Calculated properties

## triclinic BrCaCl₅MgTl₂ (space group No. 1)
DFT-PBEsol results
bulk modulus B_0: 31 GPa